DFT results

## trigonal Zn2AgMg6 (space group #164)
r2SCAN results
formation energy per atom: -0.05 eV/atom

## triclinic V3BiSr2O11 (space group #2), hydrogen interstitial, growth conditions most conducive to defect formation
r²SCAN with HSE06 band edges results
E_form (EF at midgap): 0.42 eV

## RbLi3Se2 (space group C2/m)
r2SCAN results
E above hull: 38 meV per atom
E_coh per atom: 3.12 eV/atom
crystal density: 3.13 g/cm^3

## CuInSiTe4 (space group I-4)
r²SCAN + spin-orbit coupling results
remark: The undoped crystal's own electrons and holes change the coefficient by 10 μV/K or more up to 10¹⁸ per cm³ at 900 K, and the second set's often at heavier doping and lower temperature too. Those values hang on the gap, and on giving electrons and holes the same relaxation time. r2SCAN usually makes a gap too narrow. HSE06 gives these bands a gap of 1.51 eV
Seebeck coefficient along a at zero doping and T = 600 K: -132 uV/K
Seebeck coefficient along a at zero doping and T = 900 K: -182 uV/K
intrinsic Scc(600 K): 4 uV/K
intrinsic Scc(900 K): 51 uV/K